First-principles data

monoclinic NbMn2H7 (Cc, #9) by r2SCAN meta-GGA → cell volume V (Z = 4) 316.4 Å³